Simulation summary

Within r²SCAN+rVV10, a-Si0.71Al0.2Mg0.09O1.81 (remark: a learned potential made the glass) is found to have a density of 2.341 g/cm³, a Young's modulus of 69.176 GPa, a mean coordination of the cations of 4.042, a mean bond length of 1.685 Å and a formation energy of -2.998 eV/atom.
amorphous Al74Si26 oxide was studied in a learned potential, where its density equals 2.739 g/cm³, its number density equals 81.315 atoms/nm³ and its mean coordination of the cations equals 4.320.